When In2P2Se3S5 (Cm) is calculated with HSE06+D3, the unit-cell volume is 549.6 Å³ and the number of formula units Z is 2.